Simulation summary

crystal & space group & functional & result \\
\hline
CuAl2-type NiZr₂ & - & BLYP & cell volume V (12 atoms) 229.9 Å³ \\
Tl-Mg-Bi compound TlMgBi & P4/nmm, #129 & MS2 & cell volume V 175.9 Å³; number of atoms in the cell 6 \\
stannite-type CuMn2InSe4 & I-42m & r2SCAN meta-GGA & cell volume V (16 atoms) 394.8 Å³ \\
Sn₃Zn₃Ta₂ZrMg₃ & P1̄, #2 & PET-MAD-S 1.6 (machine-learned potential) & cell volume V 225.2 Å³; number of formula units Z 1; volume per atom 18.76 Å³ \\
zirconium titanium selenide (ZrTiSe₄) & P4̄m2, #115 & DFT (PBEsol) & cell volume V (6 atoms) 131.9 Å³ \\
Ruddlesden-Popper Ba2SnO4 & I4/mmm & PET-OMAD-S (machine-learned potential) & cell volume V (14 atoms) 227.9 Å³ \\
SnNaF₂Br & P2₁/m, #11 & DFT (PBEsol) & cell volume V (Z = 2) 204.2 Å³; volume per atom 20.42 Å³ \\
terbium thulium silver oxide (TbTmAg₂O₄) & P3̄m1, #164 & r2SCAN meta-GGA & cell volume V (8 atoms) 129.8 Å³ \\
Pt₁₇GeO₃₆ & P3̄m1, #164 & optB86b-vdW & cell volume V 634.0 Å³; number of formula units Z 1 \\
SiI₂ClF₅ & P1, #1 & r²SCAN+D4 & cell volume V (Z = 2) 409.0 Å³ \\
Ca2CdZnSe4 & Fmm2 & DFT (PBEsol) & cell volume V (32 atoms) 945.2 Å³ \\
Ge2BiInTe5 & Cm & DFT (PBEsol) & cell volume V (18 atoms) 541.1 Å³ \\
Li2TeI6 & R-3 & r²SCAN+D3(BJ) & cell volume V (hexagonal axes, 27 atoms) 944.5 Å³ \\
lanthanum titanium oxide (La₂TiO₄) & I4/mmm, #139 & r2SCAN meta-GGA & cell volume V (Z = 2) 194.2 Å³ \\
cesium rubidium potassium hydride (Cs₂RbKH₄) & Cmmm, #65 & HSE06 hybrid DFT & cell volume V 470.1 Å³; number of formula units Z 2 \\
Sc-Co-Cu compound Sc₂Co₂Cu & P4/mbm, #127 & r2SCAN meta-GGA & cell volume V (10 atoms) 154.5 Å³ \\
Rb₂PdCl₆ (rubidium hexachloropalladate(IV)) & P3̄m1, #164 & r²SCAN+rVV10 & cell volume V (Z = 1) 237.0 Å³ \\
alpha-AuTi & - & DFT (PBE) & cell volume V (4 atoms) 68.48 Å³ \\
SrLaNb2O6 & I-42m & r²SCAN-L & cell volume V (Z = 2) 264.0 Å³ \\
nickel manganese fluoride (NiMnF₆) & R3̄, #148 & r²SCAN+U & cell volume V (hexagonal axes, Z = 3) 275.3 Å³; volume per atom 11.47 Å³ \\
lithium indium bismuth selenide (LiIn₂BiSe₂) & I4̄m2, #119 & HSE06 hybrid DFT & cell volume V 360.4 Å³; number of atoms in the cell 12 \\
WMoO6 & P4/nmm & DFT (PBE) & cell volume V (16 atoms) 231.4 Å³ \\
tungsten molybdenum sulfide (WMo₃S₈) & Pmm2, #25 & PBE+D3(BJ) & cell volume V 207.7 Å³; number of formula units Z 1 \\
Cs₂Sb₄S₇ & P2₁/c, #14 & r²SCAN+rVV10 & cell volume V 1568 Å³; number of formula units Z 4 \\